Computed values

| Compound | Space group | Theory | Result |
|---|---|---|---|
| W2P3 | C2/m | r²SCAN | unit-cell volume (Z = 4) 311.3 Å³ |
| K3BrI2 | #164 | WC | volume of the unit cell 244.1 Å³; number of atoms in the cell 6 |
| gamma-InSe | #160 | HSE | cell volume (hexagonal axes, Z = 6) 387.2 Å³ |
| Sc7Y6Te14 | #148 | r²SCAN | cell volume (hexagonal axes) 2279 Å³; number of atoms in the cell 81; volume per atom 28.13 Å³ |
| CrTiSiO5 | C2/c | r²SCAN+U | unit cell volume 360.0 Å³; number of atoms in the cell 32 |
| C2H6Hg | #14 | r²SCAN+D3(BJ) | volume of the conventional unit cell 377.4 Å³; number of atoms in the cell 36 |
| AlTa | #221 | LDA | cell volume V 31.89 Å³; number of atoms in the cell 2; volume per atom 15.95 Å³ |
| Ni10Pd4CoFe | #12 | GGA-PBEsol | unit-cell volume (Z = 2) 375.6 Å³ |
| Ti3HfO8 | #115 | GGA-PBE | unit cell volume 125.2 Å³; number of formula units Z 1 |
| Ge3Si4C3 | #8 | r²SCAN | volume of the unit cell (20 atoms) 285.7 Å³ |
| PaAs | Fm-3m | r²SCAN | conventional cell volume (8 atoms) 193.0 Å³ |
| Nb5Rh4Pt | P4/mmm | r²SCAN | unit cell volume (10 atoms) 157.3 Å³ |